First-principles data

CsVSSe2 (P-1)
functional: LDA
remark: other calculations of this phase find no net moment
total magnetic moment: 0.8 μB per formula unit

AlAg2Y2 (No. 71)
functional: r2SCAN
total magnetic moment: 0.47 μB per formula unit

ZrGa15Zn8O32 (No. 166)
functional: r2SCANh
total magnetic moment: 0.00 μB per formula unit

Ni4Pd3Co (No. 123)
functional: HSE06
remark: doubtful: the cell isn't fully relaxed; another spin order may be lower
total magnetic moment: 7.43 μB per formula unit

Ti4MoCo (Cmmm)
functional: r2SCAN
total magnetic moment: 3.20 μB per formula unit

ferruccite (NaBF4) (Cmcm)
functional: PBEsol
total magnetic moment: 0.00 μB per formula unit

MnRh (No. 221)
functional: MS2
remark: not the ground state
total magnetic moment: 0.00 μB per formula unit

inverse trirutile WCr2O6 (No. 136)
functional: r2SCAN+rVV10
total magnetic moment: 0.00 μB per formula unit

VO (No. 194)
functional: r2SCAN
total magnetic moment: 3.0 μB per formula unit

Sr2NiSi2 (C2/m)
functional: r2SCAN
total magnetic moment: 0.00 μB per formula unit

MnSiN2 (No. 194)
functional: r2SCAN
remark: not the ground state
total magnetic moment: 3.00 μB per formula unit

Zr3HfSr2Ba2O12 (No. 7)
functional: r2SCAN
total magnetic moment: 0.00 μB per formula unit